Calculated properties

According to r2SCAN+U, Sr2MnTiO6 [#225] has a net magnetization of 0.00 μB/atom.
At the r2SCAN+rVV10 level, Na2LaO2 [#164] shows a net magnetization of 0.00 μB/atom.
At the r²SCAN level, ThMnB4 [#55] shows a net magnetization of 0.00 μB/atom.
According to rev-vdW-DF2, Bi3SbTe2 [#15] has a net magnetization of 0.00 μB/atom.
At the PBEsol level, LaCu2F6 [#12] shows a net magnetization of 0.11 μB/atom.
According to r²SCAN, Gd4O4Se3 [#38] has a net magnetization of 0.00 μB/atom.
At the r²SCAN level, La2ZrV2N6 [#68] shows a net magnetization of 0.00 μB/atom.
According to r²SCAN, C15b Laves phase MgCu4Sn has a net magnetization of 0.00 μB/atom.